Simulation summary

## RaZn(CO3)F2 [P6_3/m, No. 176]
r2SCAN results
m_e* in the ab plane: 0.47 m_0
effective mass of electrons along the crystallographic c axis: 0.57 m_0

## Li7FeO5F [P1]
r²SCAN+U results
electron effective mass m_e* (4° off the b-axis): 8.4 m_0
m_e* at 4° from the (100) plane normal: 10 m_0

## CuGa2Te3I [Cm, No. 8]
r²SCAN+rVV10 results
m_e* along b: 0.18 m_0
electron effective mass in a direction tilted 4 degrees from the c axis: 0.36 m_0
m_e* at 4° from the (100) plane normal: 1.8 m_0

## manganic fluoride (MnF3) [Pbam, No. 55]
r²SCAN+U results
effective mass of electrons along the crystallographic c axis: 0.43 m_0
m_e* along b: 1.8 m_0
effective mass of electrons along the crystallographic a axis: 1.9 m_0

## monoclinic lanthanum orthotantalate
r2SCAN results
electron effective mass in a direction tilted 5 degrees from the c axis: 0.56 m_0
m_e* at 5° from the (100) plane normal: 2.5 m_0
m_e* along b: 3.2 m_0

## α-osmium tetraphosphide
r2SCAN results
m_e* along b: 0.43 m_0
effective electron mass at 12° to the a direction: 0.50 m_0
conduction-band effective mass at 12° from the normal to the (001) plane: 0.99 m_0

## K2CdSiO4 [Pca2_1, No. 29]
r2SCAN results
effective mass of electrons along the crystallographic a axis: 0.48 m_0
effective mass of electrons along the crystallographic c axis: 0.48 m_0
m_e* along b: 0.49 m_0

## C36H29N3O8 [P1, No. 1]
r²SCAN+rVV10 results
electron mass 6° off the [110] direction: 0.84 m_0
electron mass 5° off the [1−10] direction: 2.0 m_0

## BaGa2UCl8 [Pmmm, No. 47]
r²SCAN+rVV10 results
effective mass of electrons along the crystallographic a axis: 8.1 m_0
m_e* along b: 29 m_0

## TlHgAsS3 [Cmce, No. 64]
r²SCAN+rVV10 results
effective mass of electrons along the crystallographic c axis: 0.24 m_0
effective mass of electrons along the crystallographic a axis: 0.90 m_0
m_e* along b: 1.1 m_0

## LiCaRhF6 [P-31c]
r2SCAN results
m_e* in the ab plane: 16 m_0
effective mass of electrons along the crystallographic c axis: 22 m_0

## Be2I3Cl [Cm, No. 8]
r²SCAN+rVV10 results
electron mass 19° off the [10−1] direction: 0.71 m_0
m_e* along b: 0.86 m_0
electron mass 24° off the [101] direction: 1.3 m_0

## C15H18ClF2NO [C2]
r²SCAN+rVV10 results
conduction-band effective mass at 6° from the normal to the (001) plane: 3.5 m_0
m_e* along b: 3.8 m_0
effective electron mass at 6° to the a direction: 6.5 m_0

## NiCo(PO4)2 [P2_1/m, No. 11]
r²SCAN+U results
m_e* along b: 0.79 m_0
electron mass 24° off the [101] direction: 8.9 m_0

## Na3MoN3 [Cc, No. 9]
r2SCAN results
conduction-band effective mass along the bc-plane normal: 0.44 m_0
m_e* along b: 1.5 m_0
effective mass of electrons along the crystallographic c axis: 1.7 m_0

## CrRuF6 [R-3, No. 148]
r²SCAN+U results
m_e* in the ab plane: 24 m_0
effective mass of electrons along the crystallographic c axis: 42 m_0

## Rb2ThI4Br2 [C2/m]
r²SCAN+rVV10 results
m_e* along b: 3.0 m_0
electron effective mass in a direction tilted 3 degrees from the c axis: 3.9 m_0
m_e* at 3° from the (100) plane normal: 12 m_0

## Cs2SnS14 [P21/c]
r²SCAN+rVV10 results
effective electron mass at 5° to the a direction: 1.1 m_0
m_e* along b: 2.5 m_0
conduction-band effective mass at 5° from the normal to the (001) plane: 3.2 m_0

## CuPtWO6 [Pc, No. 7]
r2SCAN results
electron effective mass in a direction tilted 20 degrees from the c axis: 2.0 m_0
m_e* along b: 3.9 m_0
m_e* at 20° from the (100) plane normal: 6.7 m_0

## C12H18N2O4 [P2_1, No. 4]
r²SCAN+rVV10 results
m_e* along b: 13 m_0
effective mass of electrons along the crystallographic a axis: 28 m_0

## K2CePuS4 [P2/m]
r²SCAN+rVV10 results
m_e* along b: 3.6 m_0

## Cd2PbSiAs4 [I-4, No. 82]
r²SCAN+rVV10 results
m_e* in the ab plane: 0.020 m_0
effective mass of electrons along the crystallographic c axis: 0.027 m_0

## BiVO(PO4) [P-1, No. 2]
r²SCAN+U results
electron mass 13° off the [1−10] direction: 1.3 m_0
electron mass 22° off the [110] direction: 1.6 m_0
electron effective mass in a direction tilted 16 degrees from the c axis: 2.5 m_0

## Ra3MgTa2O9 [P-3m1]
r2SCAN results
m_e* in the ab plane: 0.90 m_0
effective mass of electrons along the crystallographic c axis: 1.5 m_0

## Rb3CeV2O8 [P-3m1]
r²SCAN+U results
m_e* in the ab plane: 1.5 m_0
effective mass of electrons along the crystallographic c axis: 3.2 m_0

## Nd(BF4)3 [P6_3/m, No. 176]
r2SCAN results
m_e* in the ab plane: 7.3 m_0
effective mass of electrons along the crystallographic c axis: 2.4 m_0

## C13H22O2 [Cc]
r²SCAN+rVV10 results
effective electron mass at 4° to the a direction: 5.4 m_0
m_e* along b: 5.6 m_0
conduction-band effective mass at 4° from the normal to the (001) plane: 23 m_0

## BiAl2Te4 [I4/m]
r²SCAN+rVV10 results
m_e* in the ab plane: 0.95 m_0
effective mass of electrons along the crystallographic c axis: 1.1 m_0

## Hg3ZrSe2Cl6 [P2_1/c, No. 14]
r²SCAN+rVV10 results
conduction-band effective mass at 8° from the normal to the (001) plane: 0.99 m_0
m_e* along b: 1.0 m_0
effective electron mass at 8° to the a direction: 1.7 m_0

## yttrium oxide fluoride (YOF) [Pnma, No. 62]
r2SCAN results
effective mass of electrons along the crystallographic a axis: 1.8 m_0
m_e* along b: 2.9 m_0
effective mass of electrons along the crystallographic c axis: 21 m_0

## Cs2Hg3F8 [C2/m, No. 12]
r2SCAN results
m_e* along b: 0.61 m_0
electron effective mass in a direction tilted 4 degrees from the c axis: 0.63 m_0
m_e* at 4° from the (100) plane normal: 0.95 m_0

## FeIn2TeSe3 [P1, No. 1]
r²SCAN+rVV10 results
electron effective mass along [011]: 1.2 m_0
m_e* at 16° from the (100) plane normal: 2.1 m_0
electron mass 12° off the [1−11] direction: 18 m_0